Within r2SCAN+U, Y2CoPtO6 in #14 is found to have a total magnetic moment per atom of 0.30 μB/atom.